DFT results

## BaYCuSe3 (space group Pnma)
DFT (r2SCAN) results
cell volume: 646.1 Å³
number of atoms in the cell: 24